We ran SevenNet-l3i5 (machine-learned potential) on CoPdMnNi (R3m) (1 + 1 superlattice) and found that its bulk modulus is 154 GPa. We ran r2SCAN on the (11-20) surface of BaAu4Zn6 (P-6m2, hexagonal) and found that its surface energy is 0.8 J/m². We ran HSE06+D3 on a sheet of ZrSnS4 (Cm) (1 layer) and found that its cleavage energy is 0.2 J/m². We ran r2SCAN+rVV10 on CaZnSe2 (Pmn2_1, orthorhombic) and found that its density is 4.61 g/cm³ and its cohesive energy is 3.77 eV/atom. We ran HSE06 on Li3MoBr8 (P2, monoclinic) and found that its calculated band gap is 0.0 eV. When CaSi2 (P42/mnm) is calculated with PBEsol, the density of states within about 0.2 eV of the Fermi level is 0.361 states/eV per atom. When YAuZn2 (Cmcm, orthorhombic) is calculated with r2SCAN, the bulk modulus is 96 GPa. When electrons in AgCuAl2S4 (I-42m, tetragonal) is calculated with r2SCAN + SOC, the Seebeck coefficient at 900 K (doping 1e+18 per cm³) is -466 μV/K, the Seebeck coefficient at 900 K (doping 1e+19 per cm³) is -272 μV/K and the Seebeck coefficient at 900 K (doping 1e+20 per cm³) is -111 μV/K. We ran r2SCAN on La5Ga3 (P4/ncc, tetragonal) and found that its density is 6.24 g/cm³. When RaCuS3 (P21) is calculated with r2SCAN+rVV10, the states at Fermi level with spin-orbit coupling is 0.58 per eV per atom. When Mg3Se2Te (I-4m2, tetragonal) is calculated with vdW-DF-C09, the hole mass (harmonic mean over directions) is 0.764 m_e. We ran r2SCAN + SOC on AgPSe3F6 (C2/m, monoclinic) and found that its undoped conductivity over relaxation time (900 K) is 2.8e-05 ×10¹⁸ per Ω m s. We ran r2SCAN on Ba2CuAu (P63/mmc) and found that its energy of formation is -0.4 eV per atom. When KPbPS4 (P2_1/m, monoclinic) is calculated with r2SCAN+rVV10, the electrons per atom (filled shells, S 3p) is 4.7 and the band centre from the valence band top (filled shells, S 3p) is -2.03 eV. We ran r2SCAN on Nb4FeP (P4/mcc, tetragonal) and found that its unscreened plasma energy of free electrons is 2.57 eV, its least unscreened plasma energy over polarisations is 2.29 eV, its lowest plasmon is 21.26 eV, its sunlight absorbed by an opaque piece is 39 %, its daylight through a 10 nm film is 14 % and its width of hyperbolic range is 0.00 eV. When the (110) surface of Ge2ON2 (Cmc2_1, orthorhombic) is calculated with r2SCAN+rVV10, the surface energy is 1.6 J/m².